Simulation summary

Calculations on LiUN2 (lithium uranium nitride) (I4_1/amd, #141) with r²SCAN yield a lithium phonon band centre of 326 cm-1, a uranium phonon band centre of 146 cm-1 and a nitrogen phonon band centre of 395 cm-1.
Calculations on Mn3Fe(PO4)4 (Cm, #8) with r²SCAN+U yield an average Bader charge of Mn of 1.94 e, an average Bader charge of Fe of 2.03 e, an average Bader charge of P of 3.88 e and an average Bader charge of O of -1.46 e.
With r²SCAN+rVV10, we obtain for C17H15NNiO5S (P-1, #2) an absolute value of eQV_zz/h at the nickel nucleus of 36.3 MHz, a frequency of the uppermost Ni NQR line of 18.1 MHz, a principal EFG component Vzz at the S site of -24.1 ×10²¹ V/m², an EFG asymmetry parameter η at the S site of 0.78, an absolute value of eQV_zz/h at the sulfur nucleus of 40.4 MHz and a frequency of the uppermost S NQR line of 22.2 MHz.
With r²SCAN with HSE06 band edges, we obtain for a lithium-site vacancy in wurtz-stannite Li2CdSnS4 (in the growth limit that most favours this defect) (remark: further charges may be stable) a defect formation energy at the valence band maximum (q = +3) of 0.64 eV, a defect formation energy at the valence band maximum (q = +2) of 0.99 eV, a defect formation energy at the valence band maximum (q = +1) of 1.26 eV, a defect formation energy at the valence band maximum (q = 0) of 1.45 eV and a defect formation energy at the valence band maximum (q = -1) of 2.47 eV.